cubic LiSr2(CN2)Br3 (Fd-3m, No. 227) was studied in r2SCAN, where its field gradient's asymmetry (Br) equals 0.19, its quadrupole coupling size (Br) equals 28.7 MHz and its highest NQR line (Br) equals 14.4 MHz.
Within r2SCAN+rVV10, monoclinic IrAsS4 (C2/m, No. 12) is found to have an energy above hull of 9 meV/atom, a cohesive energy of 4.18 eV/atom, a density of 5.69 g/cm³ and a formation energy with spin-orbit coupling of -0.352 eV/atom.
Within r2SCAN, cubic La4Rh7Bi6 (Im-3m, No. 229) is found to have a formation energy of -0.7 eV/atom.
The (21-31) surface plane of rhombohedral Bi6MgO12 (R-3, No. 148) was studied in r2SCAN (remark: perhaps lowered by a distortion), where its surface energy equals 0.2 J/m2.
Within r2SCAN+rVV10 with HSE06 band edges, Br on Te's site in BaTe2 (I4/mcm) is found to have a transition level above valence band (+1/0) of 0.01 eV, a transition level below conduction band (+1/0) of 1.11 eV, a transition level above valence band (0/-1) of 0.27 eV and a transition level below conduction band (0/-1) of 0.85 eV.
trigonal Ac2SiI2 (P-3m1, No. 164) (under biaxial strain of -2% in the (0001) plane) was studied in rMS-RPBEl, where its mean electron effective mass equals 0.29 m_e.
Within r2SCAN, SrLa5Al5MoO18 (P4mm) is found to have a shear modulus of 126 GPa and a Young's modulus of 314 GPa.
A neutral In-on-Nb antisite in a sheet of InNbO3 (30-atom cell) was studied in r2SCAN, where its height between the outermost atoms equals 4.745 Å, its mean outward shift of the defect site's first shell of neighbours equals 0.152 Å and its largest shift of a host atom equals 0.295 Å.
tetragonal La3Ag2Zn (P4/mmm, No. 123) was studied in r2SCAN, where its resistivity times mean free path along worst axis equals 23.0 ×10⁻¹⁶ Ω m².
Within r2SCAN, cubic NbVMoRu (F-43m, No. 216) is found to have a shear modulus of 112 GPa, a Young's modulus of 292 GPa, a Poisson ratio of 0.30, a density of 9.44 g/cm³, a hydrostatic bulk modulus of 246 GPa and a universal anisotropy index of 0.53.
hexagonal YRhGe (P-62m, No. 189) was studied in r2SCAN, where its permittivity at 633 nm (ε1) equals 5.0 and its permittivity at 633 nm (ε2) equals 11.
Within r2SCAN, tetragonal LaScZn (P4/nmm, No. 129) is found to have a unscreened plasma energy of free electrons of 2.58 eV, a least unscreened plasma energy over polarisations of 2.49 eV, a lowest plasmon of 5.95 eV, a plasmonic quality −ε1/ε2 at 633 nm of 0.14, a sunlight absorbed by an opaque piece of 41 % and a daylight through a 10 nm film of 22 %.
Within r2SCAN, cubic MgZrIrPd (F-43m, No. 216) is found to have a states at the Fermi level of 0.51 per eV per atom.
zircon-type cerium(IV) silicate was studied in r2SCAN with HSE06 band edges (remark: only lower bounds), where its p type limit above valence band equals 1.40 eV and its n type limit below conduction band equals -1.03 eV.
The (11-20) surface plane of trigonal Mo3MnAl2C2 (P3m1, No. 156) (t_film = 5.9 Å) was studied in PBEsol+DMFT, where its largest lasting moment of a d shell in the paramagnet equals 2.567 μB and its largest instantaneous moment of a d shell equals 2.973 μB.
Within r2SCAN + SOC, Co7Rh (P-6m2) is found to have a spin magnetisation of 1.77 T.